{"compound": "AlB2-type ZrB₂", "space_group": "P6/mmm", "method": "vdW-DF-cx", "cell volume V [Å³]": 30.58, "number of formula units Z": 1}
{"compound": "MnNaO₃", "space_group": "R-3", "method": "r2SCAN+U", "cell volume V (hexagonal axes, 30 atoms) [Å³]": 335.1}
{"compound": "InSnF3", "space_group": "Cmcm", "method": "r2SCAN+rVV10", "unit cell volume (20 atoms) [Å³]": 370.0}
{"compound": "Sr4CaHg", "space_group": "P4/mmm", "method": "PBEsol", "conventional cell volume (Z = 1) [Å³]": 255.5}
{"compound": "PtPdHf₂GeSi", "space_group": "Pmm2", "method": "PBEsol", "cell volume (6 atoms) [Å³]": 111.6, "volume per atom [Å³]": 18.60}
{"compound": "RuSn2", "space_group": "I4/mcm", "method": "r²SCAN", "unit-cell volume (Z = 4) [Å³]": 234.4, "volume per atom [Å³]": 19.54}
{"compound": "Li3Ge", "space_group": "R-3m", "method": "r²SCAN", "unit cell volume (hexagonal axes) [Å³]": 362.4, "number of formula units Z": 6, "volume per atom [Å³]": 15.10}
{"compound": "Ag", "method": "GFN1-xTB (tight binding)", "volume of the unit cell [Å³]": 75.64, "number of atoms in the cell": 4}
{"compound": "Co₄NdB₄", "space_group": "P4₂/n", "method": "r2SCAN+rVV10", "unit cell volume [Å³]": 184.3, "number of formula units Z": 2}
{"compound": "BaPt2AuGe", "space_group": "P4mm", "method": "r²SCAN", "cell volume V (5 atoms) [Å³]": 106.2}
{"compound": "RuNbTa₂", "space_group": "Fm-3m", "method": "r²SCAN", "unit-cell volume [Å³]": 265.1, "number of atoms in the cell": 16}
{"compound": "AlNaO₂", "space_group": "P6₃/mmc", "method": "MS2", "unit-cell volume [Å³]": 89.76, "number of formula units Z": 2}
{"compound": "B3 BeS", "method": "r²SCAN", "unit-cell volume [Å³]": 115.4, "number of formula units Z": 4}
{"compound": "MoS₂", "space_group": "P6₃mc", "method": "r2SCAN+D3(BJ)", "cell volume V [Å³]": 106.1, "number of atoms in the cell": 6, "volume per atom [Å³]": 17.69}
{"compound": "Pb₃SeTe₂", "space_group": "P-3m1", "method": "PBE0", "conventional cell volume (Z = 1) [Å³]": 196.1}
{"compound": "Ca₂SbN₃", "space_group": "C2/m", "method": "r²SCAN", "unit cell volume (Z = 4) [Å³]": 321.1}